Simulation summary

compound & symmetry & theory & result \\
\hline
MgTi$_{4}$N$_{5}$ & I4/m, No. 87 & GGA-PBEsol & ρ$_{el}$-ph (T = 300 K, lowest-resistivity direction) 13.92 μΩ·cm; ratio of the largest to the smallest principal resistivity 1.96; phonon contribution to the electrical resistivity at 77 K (Ziman formula) 1.12 μΩ·cm; temperature coefficient of the phonon-limited resistivity at 300 K 0.470 % per K; electron momentum relaxation time at 300 K (Drude model) 9.0 fs; plasma frequency (PBEsol) 5.12 eV \\
Mn$_{3}$Co$_{3}$Ge$_{2}$As & P-62m, No. 189 & GGA-PBEsol & ρ$_{el}$-ph (T = 300 K, lowest-resistivity direction) 26.03 μΩ·cm; average current spin polarisation with electron–phonon scattering alone 67 %; abs(mean current spin polarization), e–ph scattering only 67 %; phonon-limited current spin polarization P, maximized over direction 87 % \\